Computed values

r²SCAN gives Ag3Al5 in Amm2 a unit cell volume of 262.6 Å³ and a number of atoms in the cell of 16. HSEsol+SOC predicts that Sc2SiSe in R-3m has a unit cell volume (hexagonal axes, Z = 3) of 239.7 Å³. PBEsol predicts that SnZn4Se5 in I-4m2 has a unit cell volume (20 atoms) of 494.9 Å³. r2SCANh gives trilithium heptaphosphide (Li3P7) in P2_12_12_1 a unit cell volume (40 atoms) of 786.0 Å³ and a volume per atom of 19.65 Å³. r²SCAN gives Mo3Ge2 in P4_132 a unit cell volume (Z = 4) of 307.0 Å³. r2SCAN+rVV10 gives In7Ga5S18 in Cm a unit cell volume of 1354 Å³, a number of formula units Z of 2 and a volume per atom of 22.57 Å³. PBE predicts that Mo6CoIr in Pm-3 has a unit cell volume (Z = 1) of 120.8 Å³. rigid-ion Morse (force field) gives MgZn3Ge2Si2O12 in P1 a unit cell volume (20 atoms) of 235.8 Å³. r²SCAN gives Ag2CuSn in Pmn2_1 a unit cell volume of 138.5 Å³, a number of formula units Z of 2 and a volume per atom of 17.31 Å³. MACE-MPA-0 (machine-learned potential) gives Li2ZnSnS4 in Pc a unit cell volume of 351.4 Å³ and a number of atoms in the cell of 16. PBE+D3 gives antifluorite Rb2S in Fm-3m a unit cell volume of 457.9 Å³ and a number of formula units Z of 4. PBE gives KCoS2 in R-3m a unit cell volume (hexagonal axes) of 222.8 Å³ and a number of atoms in the cell of 12. r²SCAN gives LiLaCoAl2 in P4/mmm a unit cell volume of 96.34 Å³ and a number of formula units Z of 1. PBEsol gives Ti3Zn2Ga in Cmmm a unit cell volume of 178.9 Å³ and a number of formula units Z of 2. r2SCAN+U predicts that BiCrO4 in P6_222 has a unit cell volume (18 atoms) of 301.0 Å³ and a volume per atom of 16.72 Å³. r²SCAN gives Ca7Ga3N2 in Cmmm a unit cell volume of 553.2 Å³ and a number of atoms in the cell of 24.